DFT results

Formula & Space group & Functional & Remark & Migration barrier for O by vacancies along the easiest path, by HSE06 [eV] \\
\hline
SrMnO2I & Cmcm & a search for hops corrected in HSE06 (with a learned potential, which alone relaxed some or all structures) & here with no correction for the supercell's size & 1.55 \\